DFT results

compound; space group; method; result
Al₄GaYN₆; Cm, No. 8; DFT-PBEsol; unit cell volume (Z = 2) 280.7 Å³
MoW₃S₁₂; P4mm, No. 99; DFT-PBEsol; "unit cell volume 462.2 Å³; number of formula units Z 1"
PdCe₂Ge; P2₁/m, No. 11; DFT-PBEsol; "conventional cell volume 185.1 Å³; number of formula units Z 2"
Ga₂AuAgZr₈; P422, No. 89; r²SCAN+SOC; "volume of the unit cell 249.2 Å³; number of atoms in the cell 12"
V₁₂N₁₃; P6̄m2, No. 187; DFT-r2SCAN; "unit cell volume (25 atoms) 212.2 Å³; volume per atom 8.490 Å³"
VInPb₂O₆; P4/mmm, No. 123; PET-MAD-S 1.6 (machine-learned potential); "cell volume V 130.3 Å³; number of formula units Z 1"
hafnium disulphide (HfS₂); P6₃mc, No. 186; optB88-vdW; "volume of the conventional unit cell 134.5 Å³; number of atoms in the cell 6; volume per atom 22.42 Å³"
TaNbS4; Pm; optB86b-vdW; "volume of the unit cell 116.2 Å³; number of atoms in the cell 6; volume per atom 19.36 Å³"
Ag2Hg9Sb4I8; P-4; DFT-r2SCAN; unit cell volume (23 atoms) 898.6 Å³
caesium auride oxide (Cs₃AuO); Pm3̄m, No. 221; DFT-r2SCAN; unit cell volume (Z = 1) 194.1 Å³
γ-magnesium orthogermanate; -; DFT (LDA); volume of the unit cell (56 atoms) 546.4 Å³
ScCsCl₂F₂; P4/mmm, No. 123; r²SCAN+rVV10; unit-cell volume (Z = 1) 144.5 Å³
Zn₅NbZr₄; P4/mmm, No. 123; DFT-r2SCAN; conventional cell volume (Z = 1) 178.8 Å³
titanium(II) selenide (TiSe); P6₃/mmc, No. 194; revPBE; "cell volume 70.37 Å³; number of atoms in the cell 4"
Ag3ScO3; P21/m; r²SCAN+rVV10; volume of the unit cell (Z = 2) 196.8 Å³
NbBeBr₆; P1, No. 1; r²SCAN+rVV10; "cell volume 430.1 Å³; number of formula units Z 2; volume per atom 26.88 Å³"